Simulation summary

HfZrCoAs [No. 11]; GGA-PBEsol; unit cell volume: 135.0 Å³; number of formula units Z: 2; volume per atom: 16.88 Å³
Zr5Co4 [C2/m]; r²SCAN; unit cell volume (Z = 2): 307.3 Å³
Gd$_7$YMo$_{12}$O$_{48}$ [No. 8]; r²SCAN; unit cell volume: 2351 Å³; number of formula units Z: 2
GaPSSe$_3$ [No. 1]; r²SCAN; unit cell volume (6 atoms): 154.5 Å³; volume per atom: 25.76 Å³
rock-salt KBr; PBE+D3; unit cell volume (8 atoms): 302.5 Å³
LiAlO$_2$ [No. 33]; r²SCAN; unit cell volume (16 atoms): 160.8 Å³
MgCu$_6$In [No. 187]; OFR2; unit cell volume (8 atoms): 105.6 Å³
RhSnTe [No. 14]; r²SCAN; unit cell volume: 271.3 Å³; number of atoms in the cell: 12
BaMgGa [No. 129]; AM05; unit cell volume (Z = 2): 178.7 Å³
GaAl$_3$Sb$_4$ [No. 115]; GGA-PBEsol; unit cell volume: 233.3 Å³; number of formula units Z: 1; volume per atom: 29.16 Å³
Hf$_2$VAl [No. 123]; GGA-PBEsol; unit cell volume (Z = 1): 71.23 Å³; volume per atom: 17.81 Å³
La$_5$CAs$_3$ [No. 193]; r²SCAN; unit cell volume (Z = 2): 473.4 Å³